DFT results

compound  symmetry  case  theory  remark  result
beta-pearl ash  -  self-trapped hole polaron  r²SCAN  -  polaron binding energy 0.92 eV; level position above the VBM 2.02 eV; lattice deformation energy 1.10 eV; hopping barrier 0.27 eV
orthorhombic silver(I) sulfate  Fddd  self-trapped hole polaron  r²SCAN  -  polaron binding energy 0.59 eV; level position above the VBM 1.77 eV; lattice deformation energy 1.18 eV; hopping barrier 0.25 eV
CdZn4O5  I-4m2  self-trapped electron  r²SCAN  no self-trapped carrier was found  polaron binding energy 0.00 eV
Ba3 Ca2 N6 Si2  C2/c  self-trapped hole polaron  r²SCAN  -  polaron binding energy 0.10 eV; level position above the VBM 0.50 eV; lattice deformation energy 0.40 eV
Mg2 Na14 Te9  P-3  self-trapped hole polaron  r²SCAN+rVV10  -  polaron binding energy 0.22 eV; level position above the VBM 0.79 eV; lattice deformation energy 0.57 eV
Ca5 Ga6 O14  Cmc21  self-trapped hole polaron  r²SCAN  -  polaron binding energy 1.09 eV; level position above the VBM 2.52 eV; lattice deformation energy 1.43 eV
calcium monoaluminate  P21/c  electron self-trapping  r²SCAN  no self-trapped carrier was found  polaron binding energy 0.00 eV
K4Nb8SiO18(PO4)4  P-4m2  self-trapped electron  r²SCAN  By its imaginary polar vibration the perfect crystal would distort at 0 K, and these numbers are for the undistorted form  polaron binding energy 0.18 eV; level depth from the CBM (E_CBM − E) 0.95 eV; lattice deformation energy 0.77 eV
O5 S2 Sm2 Ti2  I4/mmm  self-trapped hole polaron  r²SCAN  no self-trapped carrier was found  polaron binding energy 0.00 eV
As2 O8 Sr1 Zn2  P21/c  self-trapped hole polaron  r²SCAN  -  polaron binding energy 0.87 eV; level position above the VBM 2.12 eV; lattice deformation energy 1.25 eV
ordered Zr0.5Ti0.5O2  P2/c  electron self-trapping  r²SCAN  -  polaron binding energy 0.45 eV; level depth from the CBM (E_CBM − E) 1.20 eV; lattice deformation energy 0.75 eV; hopping barrier 0.17 eV
ZrP2O7  Pnnm  self-trapped hole  r²SCAN  The perfect crystal gains by a distortion that a defect or a carrier set off in another calculation, so it is probably unstable at 0 K, and these numbers are for the undistorted form  polaron binding energy 0.89 eV; level position above the VBM 2.38 eV; lattice deformation energy 1.46 eV; hopping barrier 0.44 eV
open-framework Si (Si24)  Cmcm  self-trapped electron  r²SCAN  no self-trapped carrier was found  polaron binding energy 0.00 eV
iridium sesquisulfide  Pbcn  self-trapped hole polaron  r²SCAN  no self-trapped carrier was found  polaron binding energy 0.00 eV
ordered Cd0.5Zn0.5Se  P-4m2  self-trapped hole polaron  r²SCAN+rVV10  no self-trapped carrier was found  polaron binding energy 0.00 eV
Cu1 In1 S5 Zn3  P1  self-trapped hole polaron  r²SCAN  no self-trapped carrier was found  polaron binding energy 0.00 eV